Computed values

La4MnFeCo2Si4 (I-42m)
functional: PBEsol
volume of the conventional unit cell (24 atoms): 460.0 Å³

MgCdZn8O10 (Cmmm)
functional: r2SCAN
unit cell volume: 405.8 Å³
number of formula units Z: 2

Pb2SnS2Se (Imm2)
functional: LDA
volume of the unit cell: 298.5 Å³
number of atoms in the cell: 12

Y3PdIn2Al3 (P-62m)
functional: PET-OMat-S (machine-learned potential)
conventional cell volume: 199.4 Å³
number of atoms in the cell: 9

Ni5Pt4Cu (C2/m)
functional: r2SCAN
cell volume V: 255.0 Å³
number of atoms in the cell: 20

SnTiGe2Te2 (P4mm)
functional: r2SCAN
unit cell volume (Z = 1): 136.5 Å³

cubic Laves phase yttrium dialuminide
functional: r2SCAN
cell volume: 484.4 Å³
number of atoms in the cell: 24
volume per atom: 20.18 Å³

TaAu5 (C2/m)
functional: r²SCAN+D3(BJ)-ATM
cell volume (Z = 2): 209.7 Å³

PdSnGe (Pmn21)
functional: PBEsol
conventional cell volume: 118.3 Å³
number of formula units Z: 2

Y2CoIr2Pd (C2/m)
functional: HSE06
remark: not the ground state
unit cell volume: 212.3 Å³
number of formula units Z: 2
volume per atom: 17.69 Å³

GeIn2Te4 (C2/m)
functional: rev-vdW-DF2
volume of the unit cell: 421.3 Å³
number of atoms in the cell: 14

Mg4CuGa (I422)
functional: r2SCAN
cell volume: 226.2 Å³
number of atoms in the cell: 12

As4SeS4 (C2/c)
functional: r2SCAN
cell volume: 993.6 Å³
number of atoms in the cell: 36

ZrGeO4 (I41/a)
functional: r2SCAN
cell volume V (Z = 4): 252.2 Å³
volume per atom: 10.51 Å³

MgCdPCl (Pmm2)
functional: RPBE
unit cell volume: 115.7 Å³
number of formula units Z: 1
volume per atom: 28.92 Å³

Ti2Pt2AlSb (P-4m2)
functional: r2SCAN
unit-cell volume: 112.7 Å³
number of atoms in the cell: 6

Au3ZnGa3 (R3m)
functional: PBEsol
unit cell volume (hexagonal axes, 21 atoms): 370.9 Å³

Ba2ZnO2Br2 (C2/m)
functional: r2SCAN
unit cell volume (14 atoms): 350.7 Å³

B2O2NH (P21)
functional: HSE06
cell volume V (12 atoms): 76.08 Å³

AlSb (aluminum antimonide) (I-4m2)
functional: r²SCAN+D3(BJ)
unit-cell volume (Z = 2): 116.2 Å³

HfCoNiSi3 (R3m)
functional: PET-OMat-S (machine-learned potential)
volume of the conventional unit cell (hexagonal axes): 262.9 Å³
number of formula units Z: 3

Sr2SnO2S2 (C2/m)
functional: PBEsol
unit cell volume: 273.3 Å³
number of atoms in the cell: 14
volume per atom: 19.52 Å³

Li2ZrN2 (lithium zirconium nitride) (P-3m1)
functional: MACE-MPA-0 (machine-learned potential)
unit cell volume (Z = 1): 51.92 Å³

Bi2PdO4 (P4/ncc)
functional: PBEsol
volume of the conventional unit cell: 432.9 Å³
number of atoms in the cell: 28